Simulation summary

2D heterostructure MgPSe3/SnS2 by r²SCAN+rVV10 with HSE06 band edges (remark: this method failed a lab check: barrier for holes) => barrier height for holes going from the bottom layer to the top layer -0.778 eV
Y5Pd2In4 (space group Pbam, No. 55), isolated Cu impurity by r2SCAN (remark: it replaces Pd) => enthalpy of dissolution per solute atom at saturation 0.20 eV, solute relaxation volume -1.6 Å³ per solute atom